Computed values

crystal & symmetry & theory & result \\
\hline
Al3F12Fr2Na & #166 & r2SCAN meta-GGA & average net Bader charge per Fr atom 0.96 e; average net Bader charge per Na atom 0.91 e; average net Bader charge per Al atom 2.64 e; average net Bader charge per F atom -0.90 e \\
Al2Ca3 & #136 & r2SCAN meta-GGA & average net Bader charge per Ca atom 1.15 e; average net Bader charge per Al atom -1.72 e \\
Mg4Zn5 & #139 & r2SCAN meta-GGA & average net Bader charge per Zn atom -0.94 e \\
C12H16NiS8 & P1 & r2SCAN+rVV10 & average net Bader charge per Ni atom 0.56 e; average net Bader charge per C atom -0.15 e; average net Bader charge per H atom 0.04 e; average net Bader charge per S atom 0.07 e \\
RhV3 & #63 & r2SCAN meta-GGA & average net Bader charge per V atom 0.53 e; average net Bader charge per Rh atom -1.60 e \\
F11LiOV4 & #1 & r2SCAN+U & average net Bader charge per Li atom 0.92 e; average net Bader charge per V atom 2.11 e; average net Bader charge per O atom -1.14 e; average net Bader charge per F atom -0.75 e \\
Co14IrPt & #123 & r2SCAN meta-GGA & average net Bader charge per Co atom 0.13 e; average net Bader charge per Ir atom -0.87 e; average net Bader charge per Pt atom -0.92 e \\
Mg2Sc3Zn2 & #12 & r2SCAN meta-GGA & average net Bader charge per Sc atom 1.10 e; average net Bader charge per Mg atom 0.62 e; average net Bader charge per Zn atom -2.27 e \\
ScHfAu2Ga2 & P-6m2 & r2SCAN meta-GGA & average net Bader charge per Sc atom 1.58 e; average net Bader charge per Hf atom 1.77 e; average net Bader charge per Au atom -1.52 e; average net Bader charge per Ga atom -0.16 e \\
HfPt8 & #139 & r2SCAN meta-GGA & average net Bader charge per Hf atom 2.02 e; average net Bader charge per Pt atom -0.25 e \\
GaPd9Sn2 & #123 & r2SCAN meta-GGA & average net Bader charge per Pd atom -0.27 e; average net Bader charge per Ga atom 0.67 e; average net Bader charge per Sn atom 0.88 e \\
Ir2SrZn & #166 & r2SCAN meta-GGA & average net Bader charge per Sr atom 1.43 e; average net Bader charge per Ir atom -0.86 e; average net Bader charge per Zn atom 0.29 e \\
Hf3Ru2Ag & P4/mmm & r2SCAN meta-GGA & average net Bader charge per Hf atom 1.52 e; average net Bader charge per Ru atom -1.69 e; average net Bader charge per Ag atom -1.17 e \\
Mg2Pt2Sr & #139 & r2SCAN meta-GGA & average net Bader charge per Sr atom 1.42 e; average net Bader charge per Mg atom 1.52 e; average net Bader charge per Pt atom -2.23 e \\
B2C5Pr5 & #130 & r2SCAN meta-GGA & average net Bader charge per Pr atom 1.66 e; average net Bader charge per B atom 1.53 e; average net Bader charge per C atom -2.27 e \\
Ag2CuPd2 & #15 & r2SCAN meta-GGA & average net Bader charge per Pd atom -0.19 e; average net Bader charge per Cu atom 0.23 e; average net Bader charge per Ag atom 0.07 e \\